* Sn4AgIr2 (R-3m): r²SCAN imaginary dielectric function ε_2 (interband only) at 3 eV 12, imaginary dielectric function ε_2 (interband only) at 5 eV 7.9
* ZnPdCa3 (P2_1/m): r²SCAN imaginary dielectric function ε_2 (interband only) at 0.5 eV 87, imaginary dielectric function ε_2 (interband only) at 0.75 eV 49, imaginary dielectric function ε_2 (interband only) at 1 eV 35, imaginary dielectric function ε_2 (interband only) at 1.25 eV 21, imaginary dielectric function ε_2 (interband only) at 1.5 eV 14, imaginary dielectric function ε_2 (interband only) at 2 eV 7.8
* Al3CoY3Ge2 (P-62m): r²SCAN imaginary dielectric function ε_2 (interband only) at 0.5 eV 12, imaginary dielectric function ε_2 (interband only) at 0.75 eV 5.8, imaginary dielectric function ε_2 (interband only) at 1 eV 13, imaginary dielectric function ε_2 (interband only) at 1.25 eV 18, imaginary dielectric function ε_2 (interband only) at 1.5 eV 22, imaginary dielectric function ε_2 (interband only) at 2 eV 21
* Cu3PSe4 (copper selenophosphate) (P-43m): r²SCAN imaginary dielectric function ε_2 (interband only) at 0.5 eV 21, imaginary dielectric function ε_2 (interband only) at 0.75 eV 14, imaginary dielectric function ε_2 (interband only) at 1 eV 6.6, imaginary dielectric function ε_2 (interband only) at 1.25 eV 3.8, imaginary dielectric function ε_2 (interband only) at 1.5 eV 4.1, imaginary dielectric function ε_2 (interband only) at 2 eV 8.4
* CuSbTe3 (P2_1/m): r2SCAN+rVV10 imaginary dielectric function ε_2 (interband only) at 3 eV 15, imaginary dielectric function ε_2 (interband only) at 5 eV 6.5
* Zr3MgP4 (P2/c): r²SCAN imaginary dielectric function ε_2 (interband only) at 0.5 eV 39, imaginary dielectric function ε_2 (interband only) at 0.75 eV 34, imaginary dielectric function ε_2 (interband only) at 1 eV 14, imaginary dielectric function ε_2 (interband only) at 1.25 eV 9.7, imaginary dielectric function ε_2 (interband only) at 1.5 eV 10, imaginary dielectric function ε_2 (interband only) at 2 eV 12
* Al2AuPd8 (Immm): r²SCAN imaginary dielectric function ε_2 (interband only) at 0.5 eV 74, imaginary dielectric function ε_2 (interband only) at 0.75 eV 61, imaginary dielectric function ε_2 (interband only) at 1 eV 42, imaginary dielectric function ε_2 (interband only) at 1.25 eV 33, imaginary dielectric function ε_2 (interband only) at 1.5 eV 27, imaginary dielectric function ε_2 (interband only) at 2 eV 20
* Sn3GaCu4Ca2 (P-4m2): r²SCAN imaginary dielectric function ε_2 (interband only) at 3 eV 9.4, imaginary dielectric function ε_2 (interband only) at 5 eV 5.9
* Pt6FeMn (P4/mmm): r²SCAN imaginary dielectric function ε_2 (interband only) at 3 eV 20, imaginary dielectric function ε_2 (interband only) at 5 eV 5.7
* PtPd4Ta (C2/m): r²SCAN imaginary dielectric function ε_2 (interband only) at 3 eV 20, imaginary dielectric function ε_2 (interband only) at 5 eV 7.8
* In2Pt8Pd (Immm): r²SCAN imaginary dielectric function ε_2 (interband only) at 3 eV 12, imaginary dielectric function ε_2 (interband only) at 5 eV 5.3
* Zr4PTe5 (C2/m): r2SCAN+rVV10 imaginary dielectric function ε_2 (interband only) at 0.5 eV 15, imaginary dielectric function ε_2 (interband only) at 0.75 eV 11, imaginary dielectric function ε_2 (interband only) at 1 eV 13, imaginary dielectric function ε_2 (interband only) at 1.25 eV 11, imaginary dielectric function ε_2 (interband only) at 1.5 eV 18, imaginary dielectric function ε_2 (interband only) at 2 eV 17